DFT results

With r2SCAN+rVV10, we obtain for AlCs₆As₃ (space group P2₁/m, monoclinic) a normalized first moment of the occupied As 4p projected density of states about the VBM of -0.92 eV.
With r2SCAN+rVV10 shifted to the HSE06 gap, we obtain for C₅H₈N₁₀ (space group P2₁, monoclinic) a refractive index in the long-wavelength limit of 1.72, an optical permittivity ε_opt of 2.96, a RI at 589 nm of 1.75, a birefringence in the long-wavelength limit of 0.385, a birefringence at 589 nm of 0.416 and a V_d of 30.